DFT results

At the r²SCAN level, tetragonal PrNi9Si2 (#141) shows a reflectance at 450 nm of 60 %, a reflectance at 550 nm of 65 %, a reflectance at 633 nm of 67 % and a reflectance at 650 nm of 67 %.
At the r²SCAN level, monoclinic LiFeSi (#11) shows a formation enthalpy of -0.13 eV/atom.
At the r²SCAN level, Y5Ir2Si (I4/mcm) shows a density of 7.41 g/cm³, a ΔE vs. competing phases of 62 meV per atom, a cohesive energy (E_coh) of 5.69 eV/atom and a DOS(E_F) of 0.88 per eV per atom.
According to r²SCAN, orthorhombic Nd3EuO4Cl4 (#25) has an effective mass of electrons of 8.40 m_e.
At the r²SCAN level, monoclinic Ba2Rh2Sn2N (#12) shows a Ba-site V_zz of 5.45 ×10²¹ V/m², an EFG asymmetry parameter η at the Ba site of 0.87, an absolute value of eQV_zz/h at the barium nucleus of 31.1 MHz, a position of the highest-frequency peak in the barium NQR spectrum of 17.4 MHz, a Rh-site V_zz of 1.56 ×10²¹ V/m² and an EFG asymmetry parameter η at the Rh site of 0.55.
At the r²SCAN level, orthorhombic LiO2 (#71) shows an ε′(633 nm) of -2.5 and an imaginary permittivity ε″ at 633 nm of 2.1.
At the r²SCAN level, GdPd2Ag (P4/mmm) shows a tensile strain at maximum stress of 32 % and an ideal tensile strength along the c axis of 22.72 GPa.
According to r2SCAN with HSE06 band edges, chromium incorporated on the aluminum sublattice (Cr_Al) in orthorhombic Ba2Al2O5 (#74) (4e site (0, 0.25, 0.07)) (remark: The perfect crystal gains by a distortion that a defect or a carrier set off in another calculation, so it is probably unstable at 0 K, and these numbers are for the undistorted form) has a (0/1-) acceptor level above the valence band of 2.99 eV, a (0/1-) acceptor level below the conduction band of 1.17 eV, a (1-/2-) double acceptor level above the valence band of 3.42 eV and a (1-/2-) double acceptor level below the conduction band of 0.74 eV.
At the r2SCAN+rVV10 level, triclinic C11H8BrN3O (#2) (pressure: 4 GPa) (remark: doubtful) shows an effective mass of electrons of 2.33 m_e.
According to r2SCAN+rVV10, Ru(0001) (P63/mmc) on KZnF3(110) (Pm-3m) (remark: this method failed a lab check: work of separation) has a work of interfacial separation of 0.80 J m⁻².
At the r2SCAN+U+rVV10 shifted to the HSE06 gap level, MoO2 (R3m) shows a refractive index in the long-wavelength limit of 3.06, an ion-clamped dielectric constant of 9.33, a real part of the complex refractive index at 589 nm of 3.53, a long-wavelength Δn of 1.139, a birefringence Δn at 589 nm of 1.694 and an absorption threshold for vertical transitions at α = 1 μm⁻¹ of 2.23 eV.
According to r2SCAN+rVV10, β-HfNCl has a dE_g/dP of -28.2 meV/GPa, a computed slope of E_g versus the natural logarithm of volume of 1.16 eV, a computed direct band gap deformation potential ∂E_g,dir/∂ln V of -0.51 eV and a bulk modulus of elasticity of 41.1 GPa.
At the DD-r2SCANH with spin-orbit coupling level, orthorhombic Cs5AsS4Cl2 (#38) shows a computed electronic band gap of 5.03 eV.
At the PBEsol level, monoclinic NbAg4 (#12) (lattice fixed to that of VAg4) shows a density of states within about 0.4 eV of the Fermi energy of 0.831 states/eV per atom.
At the r2SCAN+U level, Li4FeIrO6 (C2) shows a nearest-neighbour Ir–O distance of 1.94 angstrom, a nearest-neighbour Fe–O distance of 2.01 angstrom and a nearest-neighbour Li–O distance of 2.04 angstrom.
According to PBEsol, PdAl (Pnma) (remark: doubtful: it relaxed to a cell whose proportions differ from the given one's by over 8%) has a density of states within about 0.4 eV of the Fermi energy of 0.311 states/eV per atom.
At the r²SCAN level, cubic YCu4Au3O12 (#204) shows a m*_DOS (electrons) of 6.5 m_e, a conduction band effective density of states N_c at room temperature of 4.2e+20 cm^-3, an E(next same-spin CB) − E(lowest CB) of 0.00 eV, a hole effective mass m_h* of 1.1 m_e, a valence band DOS mass of 2.2 m_e and an effective density of states at the valence band edge at room temperature of 8e+19 cm^-3.
According to r²SCAN, orthorhombic LaCoHf2N4 (#63) (remark: the magnetic order is undecided) has a magnitude of the spin polarisation P at the Fermi energy of 80 %.
At the r2SCAN+rVV10 shifted to the HSE06 gap level, orthorhombic K2NaVS4 (#31) shows a computed absorption onset energy minus bandgap of 0.18 eV, an absorption threshold for vertical transitions at α = 10 μm⁻¹ of 2.75 eV, a linear absorption coefficient (direct transitions, 589 nm) of 0.00 per μm and a limiting efficiency of a 0.5-micrometre-thick solar cell based on the direct absorption spectrum of 10.4 %.
According to r²SCAN, the (010) surface of Sr2Pt2Ge (Fdd2) (ending in Ge over Sr) has a work function Φ of 3.05 eV.
At the HSE06 level, orthorhombic HfNbSi (#46) shows a density of states within about 0.4 eV of the Fermi energy of 0.445 states/eV per atom.
According to r²SCAN, tetragonal La3ScIn4 (#123) (remark: metallic, and in good metals electrons carry most of the heat) has a ratio of bulk to shear moduli (K/G) of 2.18, a longitudinal acoustic velocity of 3.64 km s⁻¹, a speed of sound (transverse waves) of 1.94 km s⁻¹, an average sound speed v_avg of 2.17 km s⁻¹, a T_D of 211 K and a lower limit of lattice thermal conductivity of 0.45 W/m·K.
According to rMS-RPBEl, orthorhombic CaCO3 (#44) has a formation enthalpy of -2.10 eV/atom. In experiments on CaCO3 (R-3c), the formation enthalpy is -1206.9 kJ/mol, or -2.5017 eV/atom (298 K).
At the r²SCAN level, triclinic Sr2Zn(SeO3)3 (#2) shows a r2SCAN band gap before spin-orbit correction of 4.41 eV.
At the HSE06 level, the arsenic–oxygen complex (As_Ga–O_As) in zinc-blende GaAs (#216) shows a (1+/1-) transition level above the valence band of 1.24 eV and a (1+/1-) transition level below the conduction band of 0.11 eV.
According to LDA, trigonal Zr3S4Te2 (#156) (remark: without LO-TO splitting) has a highest phonon wavenumber at q = 0 (without LO–TO splitting) of 334 cm-1.
At the r²SCAN level, tetragonal V2NiPd (#123) shows a lightness in the CIE L*a*b* color space of 81, an a* value of 1, a colour coordinate b* of -2 and a C*_ab of 2.
According to r²SCAN, orthorhombic Nb14RhGa (#65) has a Bader volume averaged over Nb sites of 17.3 Å^3, a Bader volume averaged over Rh sites of 20.5 Å^3 and a Bader volume averaged over Ga sites of 17.7 Å^3.
According to r2SCAN+U, rhombohedral CuCoO3 (#148) has a C11 of 394 GPa, a C12 of 152 GPa, a C13 of 155 GPa, a C33 of 338 GPa, a C44 of 136 GPa and a C14 of -7.7 GPa.
At the PBEsol level, cubic ScRhNiZn (#216) shows an incompressibility of 156 GPa.
At the r2SCAN+rVV10 level, tetragonal MgHgTe2 (#122) (temperature: 300 K) shows a lattice heat conductivity of 0.68 W/m·K, a lattice contribution to thermal conductivity in the isotopically pure limit of 0.69 W/m·K, a κ_L at 100 nm grain size of 0.47 W/m·K, a thermal diffusivity due to phonons of 0.58 mm²/s, a C_V per unit volume of 1.17 MJ/(m³ K) and a mode-heat-capacity-weighted average anharmonic linewidth as a percentage of frequency of 5.0.
According to r²SCAN, monoclinic Ag3SCl (#4) has a volume per atom of 21.7 Å³ per atom.